{"formula": "C6H8N2O3", "sg": "#15", "xc": "r2SCAN+rVV10", "average electron effective mass [m_e]": 4.00}
{"formula": "Ge6MnSe8", "sg": "#148", "xc": "r2SCAN+rVV10", "average electron effective mass [m_e]": 1.40}
{"formula": "I2Pb", "case": "ultrathin sheet, biaxially strained in plane by +1%", "xc": "DFT-PBEsol", "average electron effective mass [m_e]": 0.26}
{"formula": "C2I2F4", "sg": "P21/c", "xc": "r2SCAN+rVV10", "average electron effective mass [m_e]": 1.20}
{"formula": "CdO4Zn3", "sg": "#115", "xc": "TASK", "average electron effective mass [m_e]": 0.22}
{"formula": "Br6CeSc2", "sg": "#12", "xc": "r2SCAN+rVV10", "average electron effective mass [m_e]": 1.80}
{"formula": "F4MgSr", "sg": "#63", "xc": "DFT-r2SCAN", "average electron effective mass [m_e]": 0.59}
{"formula": "Ge2Li6O7", "sg": "#14", "xc": "DFT-r2SCAN", "average electron effective mass [m_e]": 0.57}
{"formula": "MoS4Ta", "sg": "#8", "xc": "r2SCAN+rVV10", "average electron effective mass [m_e]": 1.00}
{"formula": "C2H10Cl4CuN2", "sg": "#14", "xc": "r2SCAN+rVV10", "average electron effective mass [m_e]": 3.00}
{"formula": "AgCaSb", "sg": "#216", "xc": "r2SCAN+D3(BJ)", "remark": "doubtful: the gap is so narrow that the bands may be inverted", "average electron effective mass [m_e]": 0.39}
{"formula": "F3KOTe", "sg": "#86", "xc": "DFT-r2SCAN", "average electron effective mass [m_e]": 1.30}
{"formula": "BeF4Na2", "sg": "#14", "xc": "DFT-r2SCAN", "average electron effective mass [m_e]": 0.63}
{"formula": "FO3RbU", "sg": "#11", "xc": "DFT-r2SCAN", "average electron effective mass [m_e]": 27.00}
{"formula": "MoN2Zn", "sg": "#186", "xc": "HSE06 with spin–orbit coupling", "average electron effective mass [m_e]": 0.44}
{"formula": "C13H14MnNO3", "sg": "#5", "xc": "r2SCAN+rVV10", "average electron effective mass [m_e]": 6.90}
{"formula": "BeCdSSe", "sg": "#156", "xc": "MS-B86bl", "average electron effective mass [m_e]": 0.24}
{"formula": "C2F2O4Xe", "sg": "#12", "case": "(100) biaxial strain, ε = -4.5%", "xc": "HSE06+D3(BJ)", "average electron effective mass [m_e]": 2.26}
{"formula": "Fe2N3NaSr2", "sg": "#15", "xc": "DFT-PBEsol", "remark": "doubtful: the gap is so narrow that the bands may be inverted", "average electron effective mass [m_e]": 2.45}
{"formula": "MgGa2I8", "sg": "C2/m", "xc": "r2SCAN+rVV10", "average electron effective mass [m_e]": 0.59}
{"formula": "Br3ClLi2Mg", "sg": "#38", "xc": "DFT-r2SCAN", "average electron effective mass [m_e]": 0.36}
{"formula": "C3H12AlN", "sg": "#160", "case": "pressurized to 1 GPa", "xc": "rVV10", "remark": "doubtful: two programs disagree under rVV10", "average electron effective mass [m_e]": 1.73}
{"formula": "Cl2N2S3", "sg": "#4", "case": "ultrathin sheet, 3-layer-thick film", "xc": "r2SCAN+D3(BJ)", "average electron effective mass [m_e]": 1.02}
{"formula": "Br6Li2SnV", "sg": "#146", "xc": "r2SCAN+U+rVV10", "average electron effective mass [m_e]": 2.50}
{"formula": "AgCrS2", "sg": "R-3m", "xc": "DFT-r2SCAN", "average electron effective mass [m_e]": 0.65}
{"formula": "Br2I4In2Sn", "sg": "#12", "xc": "DFT-HSE06", "average electron effective mass [m_e]": 0.33}
{"formula": "Bi4Cl2Ru", "sg": "#87", "xc": "r2SCAN+rVV10", "average electron effective mass [m_e]": 0.78}
{"formula": "F9MnTl3Zn2", "sg": "#164", "xc": "r2SCAN+U", "average electron effective mass [m_e]": 0.52}
{"formula": "C12H14Br2CdN2", "sg": "#14", "xc": "r2SCAN+rVV10", "average electron effective mass [m_e]": 4.50}
{"formula": "AgBr8CeNa2", "sg": "#2", "xc": "r2SCAN+rVV10", "average electron effective mass [m_e]": 24.00}
{"formula": "CuCNTe", "sg": "R3m", "xc": "PBEsol+D3(BJ)", "average electron effective mass [m_e]": 0.64}
{"formula": "Magnéli phase O5V3", "sg": "#13", "xc": "r2SCAN+U", "average electron effective mass [m_e]": 9.90}